First-principles data

* As6 Bi1 K3 Se12 (P-3, No. 147): DFT (PBEsol) unit cell volume (22 atoms) 616.2 Å³, volume per atom 28.01 Å³
* F1 N1 Sn2 (Pmn21, No. 31): rev-vdW-DF2 cell volume 150.9 Å³, number of formula units Z 2